Calculated properties

MnCu2SnTe3Se (Cm) / HSEsol / conventional cell volume (Z = 2): 436.7 Å³
KSbO3 (R-3) / GGA-PBE / unit-cell volume (hexagonal axes): 483.7 Å³ / number of atoms in the cell: 30
GePtO4 (I4_1md) / HSE / cell volume V: 240.2 Å³ / number of formula units Z: 4
Pt2PdGa (Fmmm) / r²SCAN / unit cell volume (32 atoms): 476.2 Å³
BaNa2La (P4/mmm) / GGA-PBEsol / unit-cell volume (Z = 1): 159.4 Å³
delta-NbN / r2SCAN-L / unit cell volume (8 atoms): 86.32 Å³
Li2BiSBr3 (P3m1) / r2SCAN+D4 / cell volume (Z = 1): 188.9 Å³
Ti3Ru2Ir (P4/mmm) / r2SCAN+SOC / conventional cell volume (6 atoms): 87.29 Å³ / volume per atom: 14.55 Å³